Computed values

## wurtzite GaN in P63mc, As on N's site next to Sn on Ga's site
r2SCAN meta-GGA results
pairing energy for As_N⁰ + Sn_Ga⁺ → (As_N–Sn_Ga)⁺ (positive if bound): -0.14 eV

## ordered Hf₀.₅Zr₀.₅O₂ in Pc, La substitutional on Hf next to a Ga substitutional on Hf, modeled as an ordered alloy
HSE06 hybrid DFT results
pairing energy for Ga_Hf⁻ + La_Hf⁻ → (Ga_Hf–La_Hf)²⁻ (positive if bound): 0.11 eV

## cubic Y₂O₃, yttrium–oxygen divacancy
HSE06 hybrid DFT results
pairing energy for V_O²⁺ + V_Y³⁻ → (V_O–V_Y)⁻ (positive if bound): 2.82 eV
pairing energy for V_O⁺ + V_Y³⁻ → (V_O–V_Y)²⁻ (positive if bound): 1.52 eV
pairing energy for V_O⁰ + V_Y³⁻ → (V_O–V_Y)³⁻ (positive if bound): 0.29 eV

## rhombohedral LaAlO₃ in R-3c, Al monovacancy next to a Hf substitutional on Al
PBE0 results
remark: a level of Hf_Al–v_Al may be missing
pairing energy for Hf_Al⁺ + V_Al³⁻ → (Hf_Al–V_Al)²⁻ (positive if bound): 0.16 eV

## wurtzite ZnO in P6₃mc, O monovacancy next to a N substitutional on O
PBE0 results
pairing energy for N_O⁰ + V_O²⁺ → (N_O–V_O)²⁺ (positive if bound): 0.24 eV
pairing energy for N_O⁻ + V_O²⁺ → (N_O–V_O)⁺ (positive if bound): 1.09 eV
pairing energy for N_O⁻ + V_O⁰ → (N_O–V_O)⁻ (positive if bound): 0.09 eV

## HfO₂ in Pca2₁, O self-interstitial next to the H interstitial
r2SCAN meta-GGA results
pairing energy for Hᵢ⁺ + Oᵢ⁰ → (Hᵢ–Oᵢ)⁺ (positive if bound): 0.06 eV
pairing energy for Hᵢ⁺ + Oᵢ²⁻ → (Hᵢ–Oᵢ)⁻ (positive if bound): 0.81 eV
pairing energy for Hᵢ⁻ + Oᵢ²⁻ → (Hᵢ–Oᵢ)³⁻ (positive if bound): 0.40 eV

## 4H-SiC, Si-on-C antisite defect next to an O substitutional on C
HSE06 hybrid DFT results
pairing energy for O_C²⁺ + Si_C⁰ → (O_C–Si_C)²⁺ (positive if bound): 0.11 eV
pairing energy for O_C⁰ + Si_C⁰ → (O_C–Si_C)⁰ (positive if bound): 1.42 eV

## hexagonal La2O3 in P-3m1, Hf on La's site next to a vacancy of O
PBE0 results
pairing energy for Hf_La⁺ + V_O²⁺ → (Hf_La–V_O)³⁺ (positive if bound): 0.62 eV
pairing energy for Hf_La⁺ + V_O⁺ → (Hf_La–V_O)²⁺ (positive if bound): 0.23 eV
pairing energy for Hf_La⁺ + V_O⁰ → (Hf_La–V_O)⁺ (positive if bound): 0.18 eV